Cu2CdGeS4 in I-42m, electrons by r2SCAN + spin-orbit coupling (remark: The undoped crystal's own electrons and holes change the coefficient by 10 μV/K or more up to 10¹⁸ per cm³ at 900 K, and the second set's often at heavier doping and lower temperature too. Those values hang on the gap, and on giving electrons and holes the same relaxation time. r2SCAN usually makes a gap too narrow. HSE06 gives these bands a gap of 1.60 eV) => Seebeck coefficient α for a doping density of 1e+18/cm³ at room temperature -252 μV/K, Seebeck coefficient α for a doping density of 1e+19/cm³ at room temperature -95 μV/K, Seebeck coefficient α for a doping density of 1e+20/cm³ at room temperature -29 μV/K
BiMgO5V in P21/c, electrons as charge carriers by r2SCAN + spin-orbit coupling (remark: The electrons are so heavy that they may hop rather than move in bands, which the calculation assumes) => peak thermoelectric power factor per relaxation time at room temperature 9.2 ×10¹⁰ W/(m K² s), peak thermoelectric power factor per relaxation time at 600 K 9.3 ×10¹⁰ W/(m K² s), peak thermoelectric power factor per relaxation time at 900 K 8.8 ×10¹⁰ W/(m K² s)